Simulation summary

Within GFN1-xTB (tight binding), Bi$_{3}$SbSeTe$_{5}$ (Pm, No. 6) is found to have a unit cell volume of 293.0 Å³ and a number of formula units Z of 1.
Within MACE-MPA-0 (machine-learned potential), YCoC (P4$_{2}$/mmc, No. 131) is found to have a volume of the conventional unit cell of 91.23 Å³, a number of formula units Z of 2 and a volume per atom of 15.21 Å³.
CaTc$_{2}$O$_{8}$ (P$\bar{3}$m1, No. 164) was studied in r2SCAN+rVV10, where its volume of the conventional unit cell (Z = 1) equals 168.7 Å³.
Within LDA, Cs$_{2}$MoOF$_{5}$ (I4mm, No. 107) is found to have a unit cell volume of 327.8 Å³ and a number of formula units Z of 2.